First-principles data

PBEsol gives silver(I) sulfide (P2₁/c) a magnetic moment of 0.00 μB per formula unit.
r2SCAN gives In₂Ca₂SrN₄ (P2₁/m) a magnetic moment of 0.00 μB per formula unit.